Simulation summary

r2SCANh gives ordered GeTe₀.₇₅S₀.₂₅ (P2/c) a formation energy of -0.02 eV/atom.